- hexagonal LaRh₆Ge₃Si [P-6m2]: r2SCAN meta-GGA mean Bader basin volume V_Bader of La 19.6 Å^3, mean Bader basin volume V_Bader of Rh 16.5 Å^3, mean Bader basin volume V_Bader of Ge 13.9 Å^3, mean Bader basin volume V_Bader of Si 9.5 Å^3
- orthorhombic Y₂NiRh₄B₄ [Fmmm]: r2SCAN meta-GGA width of the hyperbolic frequency range 0.00 eV, average interband ε₂ between 800 and 2500 nm 27